r2SCAN+rVV10 gives orthorhombic Ca4SnBiH in Cmcm a field gradient Vzz (H) of -0.28 ×10²¹ V/m², a field gradient's asymmetry (H) of 0.05, a quadrupole coupling size (H) of 0.019 MHz and a highest NQR line (H) of 0.015 MHz.
r2SCAN+rVV10 predicts that orthorhombic FrSrAt3 in Cmcm has a field gradient Vzz (Fr) of 6.09 ×10²¹ V/m², a field gradient's asymmetry (Fr) of 0.27, a field gradient Vzz (Sr) of 0.82 ×10²¹ V/m², a field gradient's asymmetry (Sr) of 0.80, a quadrupole coupling size (Sr) of 6.08 MHz and a highest NQR line (Sr) of 0.958 MHz.